Simulation summary

When CsLiTeO3 in R3m is calculated with r2SCANh, the cell volume per atom is 20.1 A^3/atom.